[r²SCAN] orthorhombic CaSiAsP (space group I2_12_12_1): net magnetic moment per formula unit = 0.00 μB